Computed values

CuInSn [P42/mmc] by r2SCAN => volume of the conventional unit cell (6 atoms) 128.3 Å³
Cu4Hg2SnGeTe8 [Amm2] by PBEsol => cell volume 921.7 Å³, number of formula units Z 2